Simulation summary

1. Ga2AlN3 (No. 119): PET-MAD-S 1.6 (machine-learned potential) volume of the conventional unit cell (Z = 2) 132.7 Å³, volume per atom 11.06 Å³
2. ordered Cd0.5Zn0.5Se0.5S0.5 (No. 160): DFT-r2SCAN unit cell volume (hexagonal axes) 288.2 Å³, number of atoms in the cell 12
3. BaCr2P2 (No. 139): r²SCAN+rVV10 cell volume (10 atoms) 202.1 Å³, volume per atom 20.21 Å³
4. zinc thioindate (ZnIn2S4) (No. 74): DFT-PBE unit cell volume 615.7 Å³, number of atoms in the cell 28, volume per atom 21.99 Å³
5. SrCaRhP (No. 38): DFT-r2SCAN conventional cell volume (Z = 2) 193.8 Å³
6. Au2AgZn (No. 123): DFT-PBEsol unit cell volume (4 atoms) 64.19 Å³, volume per atom 16.05 Å³
7. V3PO7 (No. 160): SevenNet-l3i5 (machine-learned potential) cell volume V (hexagonal axes) 409.1 Å³, number of formula units Z 3
8. Li2CuSb (No. 216): DFT-r2SCAN unit cell volume 250.7 Å³, number of atoms in the cell 16, volume per atom 15.67 Å³
9. In2PAs (No. 31): DFT-PBEsol cell volume V 428.3 Å³, number of formula units Z 4
10. Al3RhGa2 (No. 71): DFT-r2SCAN cell volume V (Z = 2) 191.1 Å³, volume per atom 15.92 Å³
11. hexagonal lanthanum sesquioxide (No. 164): vdW-DF conventional cell volume 86.22 Å³, number of atoms in the cell 5, volume per atom 17.24 Å³
12. HfTiIr2Cu2Ga2 (P-4m2): DFT-r2SCAN cell volume 117.0 Å³, number of atoms in the cell 8